[Boltzmann equation in the hybrid HSE06] GdCuO2 (space group R-3m, no. 166) (remark: without scattering by spins): max-to-min anisotropy ratio of the phonon thermal conductivity at 300 K from HSE06 BTE calculations = 1.42, smallest eigenvalue of κ_lat (HSE06, phonon BTE, T = 300 K) = 19.87 W m⁻¹ K⁻¹, κl,avg (HSE06, T = 300 K) = 22.62 W m⁻¹ K⁻¹
[r2SCAN] Sc3Ir2Ag (space group P4/mmm): Sc 3d PDOS at EF (states/eV/Sc atom) = 0.42, Ir 5d PDOS at EF (states/eV/Ir atom) = 0.21, Ag 4d PDOS at EF (states/eV/Ag atom) = 0.054
[r²SCAN+rVV10 with HSE06 band edges] CdZnSe2 (space group Pmn2_1, no. 31), Al-on-Zn substitution (AlZn): transition level ε(+/0) measured from the VBM = 1.83 eV, transition level ε(+/0) measured down from the CBM = 0.02 eV
[r2SCAN] AgAlO2 (space group Pna2_1, no. 33), at 300 K: lattice thermal conductivity along the a axis = 1.6 W m⁻¹ K⁻¹, lattice thermal conductivity along [010] = 1.8 W m⁻¹ K⁻¹, lattice thermal conductivity along the c axis = 1.7 W m⁻¹ K⁻¹